| compound | symmetry | theory | result |
|---|---|---|---|
| monoclinic In1 N4 Sc3 | C2/m | PBEsol | unit cell volume 184.0 Å³; number of formula units Z 2; volume per atom 11.50 Å³ |
| TbMn2Ge2 | I4/mmm | r2SCAN | unit cell volume (10 atoms) 181.1 Å³; volume per atom 18.11 Å³ |
| beta-Zr2N2S | - | r2SCAN+rVV10 | unit cell volume (Z = 2) 144.8 Å³ |
| half-Heusler LuPtBi | F-43m | r2SCAN | unit cell volume 291.1 Å³; number of formula units Z 4; volume per atom 24.26 Å³ |
| ScGe2TaO8 | I-4m2 | vdW-DF-cx | unit cell volume 273.8 Å³; number of formula units Z 2 |
| pyrochlore Cd2Os2O7 | - | PBEsol | unit cell volume (88 atoms) 1050 Å³; volume per atom 11.93 Å³ |
| rhombohedral Cr1 V3 Zr2 | R-3m | PBEsol | unit cell volume (hexagonal axes, Z = 3) 280.8 Å³ |
| rhombohedral Co2 Mn1 N3 | R3m | r2SCAN | unit cell volume (hexagonal axes) 168.8 Å³; number of formula units Z 3 |
| triclinic B10 Ba2 O17 | P-1 | r2SCAN | unit cell volume (58 atoms) 625.8 Å³; volume per atom 10.79 Å³ |
| monoclinic Br6 In1 K2 Tl3 | C2/m | r2SCAN+rVV10 | unit cell volume (Z = 2) 853.0 Å³ |
| orthorhombic Sb1 Y2 Zn1 | Amm2 | PBEsol | unit cell volume 196.0 Å³; number of formula units Z 2 |
| hexagonal Ca1 Li1 P1 | P6_3/mmc | LAK | unit cell volume (6 atoms) 115.7 Å³; volume per atom 19.28 Å³ |
| monoclinic Na2 S4 Si1 Zn1 | Pc | PBEsol | unit cell volume (Z = 2) 351.8 Å³ |
| orthorhombic Al3 Ga1 O10 Si2 | Pnn2 | PBEsol | unit cell volume 352.1 Å³; number of atoms in the cell 32; volume per atom 11.00 Å³ |
| tetragonal Al1 Fe2 Mo1 | P4/mmm | r2SCAN | unit cell volume (Z = 1) 52.80 Å³; volume per atom 13.20 Å³ |
| orthorhombic Nb1 O4 Ta1 | Cmmm | r2SCAN | unit cell volume 141.1 Å³; number of formula units Z 2 |
| orthorhombic Cl5 Cs2 Mn1 | Pnma | r2SCAN+U | unit cell volume 979.5 Å³; number of formula units Z 4 |
| monoclinic Cl4 F2 Rb2 Sn1 | C2/m | BEEF-vdW | unit cell volume (Z = 2) 517.5 Å³ |
| tetragonal N1 O1 U1 | P4_2/mmc | r2SCAN | unit cell volume 75.78 Å³; number of formula units Z 2 |
| orthorhombic Ag3 Ga1 In2 Pd3 Pt3 | Cmm2 | PBEsol | unit cell volume 382.1 Å³; number of formula units Z 2; volume per atom 15.92 Å³ |
| orthorhombic N1 Sc2 Zr1 | Immm | PET-OMAD-S (machine-learned potential) | unit cell volume (Z = 2) 140.8 Å³ |
| orthorhombic Hf1 Si2 | Fddd | PET-OMat-S (machine-learned potential) | unit cell volume (24 atoms) 390.5 Å³ |
| hexagonal close-packed Li | - | PBEsol | unit cell volume 40.18 Å³; number of atoms in the cell 2 |
| cubic Rh | Fm-3m | PBE | unit cell volume (4 atoms) 56.87 Å³ |